Compound  Symmetry  Theory  Remark  Result
BiSBr  P6_3mc  r2SCAN+rVV10  -  conventional cell volume 179.0 Å³; number of formula units Z 2
TiPtAl2  P4/mmm  mBEEF  -  conventional cell volume 59.91 Å³; number of atoms in the cell 4
Ta6AgAu3  Amm2  EAM (force field)  doubtful: it relaxed to a cell whose proportions differ from the given one's by over 8%  conventional cell volume 364.5 Å³; number of atoms in the cell 20; volume per atom 18.22 Å³
Ni2TaAl3  Cmmm  OFR2  -  conventional cell volume (Z = 2) 161.7 Å³
Bi2CuCoO6  Cm  r2SCAN+U+rVV10  -  conventional cell volume (20 atoms) 272.2 Å³
CsSbTe2  R3m  r2SCAN+rVV10  -  conventional cell volume (hexagonal axes, 12 atoms) 466.3 Å³; volume per atom 38.86 Å³
Ra2GdBiO6  P4/mmm  DFT (r2SCAN)  -  conventional cell volume (Z = 1) 169.4 Å³
Cu2CdSiS4  Pmn2_1  DFT (r2SCAN)  -  conventional cell volume 305.8 Å³; number of formula units Z 2